Calculated properties

When WSSe (P-3m1) is calculated with optB88-vdW, the unit cell volume is 119.6 Å³, the number of atoms in the cell is 6 and the volume per atom is 19.93 Å³. When GaCa3N3 (Imm2) is calculated with r²SCAN, the unit cell volume (Z = 2) is 229.0 Å³. When NbRaO3 (Pm-3m) is calculated with r²SCAN, the unit cell volume (5 atoms) is 71.20 Å³. We ran r²SCAN on Nb2TaTiN4 (P4mm) and found that its unit cell volume is 83.50 Å³, its number of formula units Z is 1 and its volume per atom is 10.44 Å³.